Computed values

We ran r²SCAN on a sheet of W2SSe3 (+0.8% uniaxial strain in its plane, at right angles to a shortest lattice vector) and found that its unit-cell parameter a is 3.277 Å, its cell parameter along the b axis is 5.726 Å, its average nearest-neighbor distance is 2.474 Å, its vertical distance between the top and bottom atoms is 3.371 Å, its shortest Se–neighbor distance in the first coordination shell is 2.529 Å and its distance from Se to its farthest first-shell neighbor is 2.552 Å.
When GaTeF [Pnnm] is calculated with r2SCAN+rVV10, the total magnetic moment per atom is 0.0 μB/atom.
When CaAg<sub>3</sub> [Pm-3m] is calculated with PET-OMAD-S (machine-learned potential), the E<sub>form</sub> is -0.1 eV per atom.
When PtAu [P3m1] is calculated with r²SCAN, the E<sub>form</sub> is 0.0 eV per atom.
We ran r2SCAN+rVV10 on LaVF<sub>7</sub> [Pmmn] and found that its E<sub>form</sub> is -3.7 eV per atom.
When Li<sub>2</sub>AgSb [F-43m] is calculated with HSE06 with spin-orbit coupling, the calculated E<sub>gap</sub> is 0.7 eV.
When cubic perovskite CsCdF3 (biaxial ε∥ = +2%, (001) plane) is calculated with PBEsol (remark: without LO-TO splitting), the ω<sub>max</sub>(Γ) is 403 cm⁻¹.
When Hf<sub>2</sub>NCl<sub>2</sub> [P-3m1] is calculated with r2SCAN+rVV10, the V/N is 17 Å³/atom.
We ran r²SCAN on Y2Ir [Pnma] and found that its total magnetic moment per atom is 0.0 μB/atom.
When VFeP [F-43m] is calculated with r²SCAN, the ρ<sub>calc</sub> is 6.13 g/cm³, the E<sub>hull</sub> (compound itself excluded from the hull) is 64 meV atom⁻¹ and the cohesive energy is 4.88 eV per atom.
We ran HSE06 on Ag2TeS3 [P-1] and found that its calculated E<sub>gap</sub> is 0.9 eV.
We ran r²SCAN on NaFeS<sub>2</sub> [R-3m] and found that its ρ<sub>calc</sub> is 3.24 g/cm³ and its cohesive energy is 3.74 eV per atom.
We ran r²SCAN on 1T-ZrS<sub>2</sub> [P-3m1] and found that its V/N is 24 Å³/atom.
We ran PBE on ordered AlP<sub>0.5</sub>Sb<sub>0.5</sub> [P-4m2] (uniaxially strained by -1% along [100]) and found that its calculated E<sub>gap</sub> is 0.6 eV.
When silicon doped with 10^20.55 boron atoms/cm³ and 10^20.3 tin atoms/cm³ at a growth temperature of 1200 °C is calculated with VASP (PBEsol with hybrid band edges), the base-10 logarithm of the hole concentration per cm³ is 20.55 and the thermodynamic supersaturation is 0.364 eV.
We ran r²SCAN on Hf<sub>2</sub>GeWN<sub>6</sub> [R3] and found that its ρ<sub>calc</sub> is 9.40 g/cm³ and its cohesive energy is 6.25 eV per atom.
When ordered Al<sub>0.5</sub>Ga<sub>0.5</sub>Sb [C222] is calculated with PET-OMat-S (machine-learned potential), the E<sub>form</sub> is 0.1 eV per atom.
As measured, MgH2 (P42/mnm) has a density of 1.419 g/cm³ (rutile, X-ray) and a cohesive energy of 658.3 kJ/mol, or 2.274 eV per atom (298.15 K, atomisation enthalpy at 298 K). When α-MgH2 [P42/mnm] is calculated with r2SCAN+rVV10, the ρ<sub>calc</sub> is 1.46 g/cm³, the E<sub>hull</sub> (compound itself excluded from the hull) is -274 meV atom⁻¹ and the cohesive energy is 2.44 eV per atom.
We ran rev-vdW-DF2 on a sheet of WO2 and found that its EA is 5.5 eV.
When Ni<sub>2</sub>FeSe<sub>4</sub> [Fd-3m] (double counting: fixed, kelvin: 600) is calculated with PBEsol+DMFT at 600 K with a fixed double counting, the smaller of the magnetic-ion shares of the valence and conduction band edge states in DMFT, taken as 0 when no gap exists or a wide band sets it is 0.0 %.
We ran PBEsol on GeSiC2 [R3m] (-2.4% biaxial strain in the (11-20) plane) and found that its c lattice constant is 15.76 Å, its ρ<sub>calc</sub> is 4.673 g/cm³, its average nearest-neighbor distance is 1.737 Å, its shortest C–neighbor distance in the first coordination shell is 1.562 Å, its distance from C to its farthest first-shell neighbor is 1.562 Å and its out-of-plane strain normal to (11-20) is 0.790 %.
When CsHg<sub>4</sub>P<sub>3</sub> [Amm2] is calculated with r²SCAN, the E<sub>form</sub> is 0.0 eV per atom.
We ran r²SCAN on Sr<sub>3</sub>CoFeO<sub>7</sub> [I4mm] and found that its ρ<sub>calc</sub> is 5.62 g/cm³, its E<sub>hull</sub> (compound itself excluded from the hull) is 31 meV atom⁻¹, its cohesive energy is 5.18 eV per atom and its DOS at E<sub>F</sub> is 0.28 per eV per atom.
When YbCu<sub>2</sub>P<sub>2</sub> [I4/mmm] is calculated with r²SCAN, the ρ<sub>calc</sub> is 7.92 g/cm³, the E<sub>hull</sub> (compound itself excluded from the hull) is 34 meV atom⁻¹, the cohesive energy is 4.01 eV per atom and the DOS at E<sub>F</sub> is 0.55 per eV per atom.
We ran r2SCANh on ordered In<sub>0.25</sub>Al<sub>0.75</sub>P [P2<sub>1</sub>] and found that its E<sub>form</sub> is -0.7 eV per atom.
We ran PET-OMAD-S (machine-learned potential) on KZnP [P6<sub>3</sub>/mmc] and found that its bulk modulus K is 38 GPa.
When GaAl2N3 [I4/mmm] (-2.25% biaxial strain in the (100) plane) is calculated with LDA, the V/N is 8 Å³/atom.
When Nb<sub>2</sub>TiVSe<sub>8</sub> [C2/m] is calculated with r²SCAN (remark: doubtful: it includes the strain energy of another functional's geometry), the E<sub>form</sub> is -0.9 eV per atom.
We ran HSE06, with the vacuum from r2SCAN on the (1 1 0) surface of MgHgGeS<sub>4</sub> [I-4] and found that its surface ionisation energy calculated with HSE06 is 8.19 eV and its E<sub>vac</sub> − E<sub>C</sub> (HSE06) is 5.54 eV.
We ran r2SCAN+rVV10, from the elastic constants on K<sub>2</sub>SnAs<sub>2</sub> [Ibam] and found that its longitudinal elastic wave velocity of the polycrystalline aggregate is 3.10 km/s, its polycrystalline shear wave velocity v<sub>s</sub> is 1.53 km/s and its Debye characteristic temperature from elastic data is 154 K.
We ran DD-r2SCANH with spin-orbit coupling on B5SeS4 [R-3m] and found that its DD-r2SCANH minimum direct gap minus fundamental gap is 1.09 eV.
When a neutral As-on-Al antisite in AlGa3As4 [Pm-3m] (32-atom cell) is calculated with AM05, the electronic density of states near the Fermi level (within about 0.4 eV) is 0.490 states/eV per atom.